We ran PBEsol on tetragonal TaGa<sub>3</sub> in #139 and found that its unit cell volume (8 atoms) is 123.1 Å³ and its volume per atom is 15.39 Å³.

We ran SevenNet-l3i5 (machine-learned potential) on monoclinic Y<sub>6</sub>ScAlN<sub>8</sub> in #10 and found that its unit cell volume is 219.0 Å³ and its number of formula units Z is 1.

When rhombohedral NaLu<sub>2</sub>NbO<sub>6</sub> in #146 is calculated with HSE06, the unit cell volume (hexagonal axes, 30 atoms) is 397.5 Å³.

When tetragonal SrZnGaN in #129 is calculated with PBEsol, the unit cell volume (8 atoms) is 142.1 Å³.